Co6RuPtC2 [No. 123]
functional: PBEsol
unit-cell volume: 103.8 Å³
number of atoms in the cell: 10
volume per atom: 10.38 Å³

ordered Ba$_{0.5}$Ca$_{0.5}$Sr$_{2}$InO [I4/mmm, no. 139]
functional: r²SCAN
conventional cell volume (20 atoms): 559.9 Å³

La$_{2}$SbSe [C2/m, no. 12]
functional: r2SCAN+D3(BJ)
unit cell volume: 252.1 Å³
number of atoms in the cell: 8

Cu$_{5}$Sc [F-43m, no. 216]
functional: SCAN+rVV10
volume of the conventional unit cell: 309.3 Å³
number of atoms in the cell: 24

CaRu$_{2}$BSnSi [P4mm, no. 99]
functional: HSE06
unit cell volume (6 atoms): 98.93 Å³
volume per atom: 16.49 Å³

Yb$_{6}$O$_{6}$Se$_{2}$S [P-31m, no. 162]
functional: HSE06
unit-cell volume (15 atoms): 237.2 Å³
volume per atom: 15.81 Å³

HgSrTe$_{2}$ [R-3m, no. 166]
functional: PBEsol
volume of the conventional unit cell (hexagonal axes, Z = 3): 384.2 Å³

Cs$_{2}$TeBr$_{4}$I$_{2}$ [C2/m, no. 12]
functional: r²SCAN
volume of the conventional unit cell (Z = 2): 737.3 Å³

AlTi$_{4}$N$_{3}$ [P6$_{3}$/mmc, no. 194]
functional: PET-MAD-S 1.6+D3(BJ) (machine-learned potential)
cell volume V (16 atoms): 177.8 Å³

Zn$_{4}$Hg$_{2}$SeTe$_{5}$ [P3m1, no. 156]
functional: BEEF-vdW
cell volume: 380.7 Å³
number of formula units Z: 1

Rb4HFBr2 [No. 10]
functional: r²SCAN
conventional cell volume: 258.1 Å³
number of atoms in the cell: 8

TlLiGe [F-43m, no. 216]
functional: r²SCAN
conventional cell volume: 269.4 Å³
number of atoms in the cell: 12

GaIn$_{2}$P$_{2}$Sb [P3m1, no. 156]
functional: WC
volume of the conventional unit cell: 161.3 Å³
number of formula units Z: 1

NaSrBr3 [R-3]
functional: r2SCAN+rVV10
cell volume V (hexagonal axes, 30 atoms): 996.9 Å³

Co3Pt [P-6m2]
functional: SevenNet-0 (machine-learned potential)
volume of the unit cell: 49.76 Å³
number of formula units Z: 1
volume per atom: 12.44 Å³

BaAu4In3 [P4/mmm]
functional: r²SCAN
cell volume (Z = 1): 202.8 Å³

FeMgCa$_{2}$O$_{6}$ [C2/m, no. 12]
functional: r2SCAN+U
volume of the unit cell (20 atoms): 217.2 Å³

Li3PSSe3 [Cm]
functional: PBEsol
unit-cell volume (16 atoms): 345.1 Å³
volume per atom: 21.57 Å³

cubic germanium telluride [Fm-3m, no. 225]
functional: LDA
volume of the conventional unit cell: 199.9 Å³
number of atoms in the cell: 8
volume per atom: 24.99 Å³

orthorhombic mercuric oxide
functional: rev-vdW-DF2
volume of the unit cell: 133.3 Å³
number of atoms in the cell: 8

FrScTe2 [P63/mmc]
functional: r2SCAN+D3(BJ)
unit cell volume (8 atoms): 290.0 Å³

Al$_{3}$Ir$_{2}$ [I4/mmm, no. 139]
functional: HSE06
unit cell volume (Z = 2): 138.1 Å³
volume per atom: 13.81 Å³

IrRu$_{5}$Nb$_{2}$ [Amm2, no. 38]
functional: r2SCAN+D3(BJ)-ATM
cell volume (16 atoms): 231.7 Å³
volume per atom: 14.48 Å³

nickel trialuminide [C2/m, no. 12]
functional: PET-OMat-S (machine-learned potential)
volume of the unit cell: 113.2 Å³
number of formula units Z: 2